First-principles data

At the DFT-LDA level, InGaAlN3 (P3m1, trigonal) shows a unit cell volume (6 atoms) of 72.97 Å³.

At the rev-vdW-DF2 level, ScGeSbTe4 (R3m) shows a unit cell volume (hexagonal axes) of 629.5 Å³, a number of formula units Z of 3 and a volume per atom of 29.98 Å³.

At the DFT-LDA level, Sc2GaAlSe6 (R3, rhombohedral) shows a unit-cell volume (hexagonal axes) of 662.2 Å³ and a number of formula units Z of 3.

At the r²SCAN level, Nb4Ni (Fmmm, orthorhombic) shows a unit cell volume (Z = 4) of 328.9 Å³.

At the r²SCAN level, perovskite terbium chromite shows a unit cell volume of 219.4 Å³ and a number of atoms in the cell of 20.

According to HSE, CsZnCdBO3Cl2 (R3, rhombohedral) has a unit cell volume (hexagonal axes, 27 atoms) of 683.2 Å³.

At the HSE level, RuOsAl4 (F222, orthorhombic) shows a volume of the unit cell (Z = 4) of 328.6 Å³.

At the r2SCANh level, CuAgBiO3 (Pc, monoclinic) shows a conventional cell volume (Z = 4) of 335.3 Å³ and a volume per atom of 13.97 Å³.

At the r²SCAN level, alpha-samarium metaborate shows a cell volume (Z = 4) of 395.6 Å³ and a volume per atom of 9.890 Å³.

At the r²SCAN level, Cu4Au5Ga2 (C2/m) shows a volume of the conventional unit cell of 330.2 Å³ and a number of formula units Z of 2.

According to r²SCAN, Na4FeO4 (sodium ferrate(IV)) (P-1, triclinic) has a cell volume V (18 atoms) of 236.3 Å³.

At the GGA-PBEsol level, PdAu (R-3m, rhombohedral) shows a cell volume V (hexagonal axes) of 94.38 Å³, a number of atoms in the cell of 6 and a volume per atom of 15.73 Å³.

According to PET-OMat-S (machine-learned potential), Ag2SeS (R-3m, rhombohedral) has a conventional cell volume (hexagonal axes) of 235.7 Å³, a number of formula units Z of 3 and a volume per atom of 19.64 Å³.

According to r2SCAN+rVV10, PbLu2Se4 (C2/m, monoclinic) has a conventional cell volume of 399.1 Å³ and a number of atoms in the cell of 14.

At the r2SCANh level, Mo2S3 (P21/m) shows a cell volume V (10 atoms) of 165.5 Å³ and a volume per atom of 16.55 Å³.

At the r²SCAN level, ZrV5C6 (C2/m, monoclinic) shows a volume of the unit cell (24 atoms) of 230.2 Å³.